crystal; space group; method; result
Cs₃HTe; Pm3̄m; r²SCAN; volume of the unit cell (5 atoms) 205.5 Å³
RuVMo₂N₂ (ruthenium vanadium molybdenum nitride); Amm2; HSE; "volume of the unit cell 137.1 Å³; number of atoms in the cell 12"
LiOsBrF₅; P4/n; r²SCAN; volume of the unit cell (Z = 2) 270.9 Å³
SiGe₅; Imm2; HSEsol; "volume of the unit cell (Z = 2) 262.5 Å³; volume per atom 21.87 Å³"
TiVC; P3m1; GGA-PBEsol; volume of the unit cell (3 atoms) 34.69 Å³
Hf₂CoNi₂Si₄ (hafnium cobalt nickel silicide); Imm2; MS2; "volume of the unit cell 273.5 Å³; number of atoms in the cell 18"
CdAl₃Sb₅ (cadmium aluminum antimonide); P2₁; r2SCAN+rVV10; "volume of the unit cell 2248 Å³; number of formula units Z 8; volume per atom 31.22 Å³"
BaHgGeSe4; Ama2; GGA-PBE; "volume of the unit cell 882.3 Å³; number of formula units Z 4"
TiS₂ (titanium(IV) sulfide); P3̄m1; LDA; volume of the unit cell (Z = 1) 51.84 Å³
La₄O₄SeS; C2/m; GGA-PBE; "volume of the unit cell 409.7 Å³; number of formula units Z 2"
AgHg2InSe4; Cm; r2SCAN+rVV10; volume of the unit cell (Z = 2) 450.4 Å³
Eu₆OsO₁₂ (europium osmium oxide); R3̄; r²SCAN; volume of the unit cell (hexagonal axes, Z = 3) 814.0 Å³
ZrGaTl₂ intermetallic; I4/mmm; LDA; volume of the unit cell (Z = 2) 163.5 Å³
Na₁₄F₁₃ (sodium fluoride); Fm3̄m; r²SCAN; "volume of the unit cell 2769 Å³; number of formula units Z 8"
La3CuGeSe7; P63; RPBE; "volume of the unit cell 651.8 Å³; number of formula units Z 2"
C₄H₁₀N₂O₄; P2₁2₁2₁; rVV10; volume of the unit cell (Z = 4) 631.9 Å³